## SnHf$_3$O$_8$ [P1], gap: G0W0
derived from HSE06, and from the Bethe-Salpeter equation (on r²SCAN's bands, from G0W0's gap), with any spin-orbit correction results
photon energy of the first bright exciton, with its try's spin-orbit shift: 5.44 eV